{"formula": "CaAuO2", "sg": "C2/m, monoclinic", "xc": "r2SCAN shifted to the HSE06 gap", "calculated offset of the absorption onset above the band gap [eV]": 0.18, "direct-transition absorption onset at α = 10 × 10⁴ cm⁻¹ [eV]": 2.54, "α_dir(589 nm) [per μm]": 0.00, "ideal solar cell efficiency for a 0.5 μm thick absorber with direct absorption only [%]": 12.4}
{"formula": "AgIn2BiS2", "sg": "I-4m2, tetragonal", "xc": "r²SCAN", "enthalpy of formation [eV atom⁻¹]": -0.31}